DFT-PBEsol run on Na₂SnH₆ in Fm-3m, cubic (remark: doubtful: the gap is so narrow that the bands may be crossed or inverted) finished: calculated energy band gap = 0.09 eV
DFT-PBEsol run on AuAlGeSe₄ in I-4, tetragonal finished: density = 6.040 g/cm^3, mean nearest-neighbor separation = 2.425 Å, unit-cell parameter a = 5.641 Å, c-axis lattice parameter = 10.59 Å, average Au-site bond length (4 nearest neighbors) = 2.573 Å
DFT (r2SCAN) run on tetragonal perovskite TiSnO₃, (1 0 0) surface, top layer half a plane of SnO, then TiO₂, from the bulk band edges finished: surface ionisation energy = 4.68 eV
hybrid DFT (HSE06) run on CsOH·3H₂O in P2₁/c, monoclinic, interstitial Cu (Cuᵢ) (remark: further charges may be stable) finished: (+3/+2) thermodynamic transition level above the valence band edge = 1.26 eV, (+3/+2) thermodynamic transition level below the conduction band edge = 5.25 eV, (+2/+1) thermodynamic transition level above the valence band edge = 2.88 eV, (+2/+1) thermodynamic transition level below the conduction band edge = 3.63 eV, (+1/-1) thermodynamic transition level above the valence band edge = 5.30 eV, (+1/-1) thermodynamic transition level below the conduction band edge = 1.21 eV